1. tetragonal W2IrPt (No. 139): PET-OMat-S (machine-learned potential) conventional cell volume (Z = 2) 122.8 Å³
2. monoclinic KNa3Ag2SbBi (No. 6): hybrid DFT (HSE06) conventional cell volume 235.9 Å³, number of atoms in the cell 8
3. FeB-type YPt (No. 62): DFT (r2SCAN) conventional cell volume 176.6 Å³, number of formula units Z 4
4. orthorhombic BaPd2In3 (No. 63): DFT (r2SCAN) conventional cell volume 579.8 Å³, number of formula units Z 4, volume per atom 24.16 Å³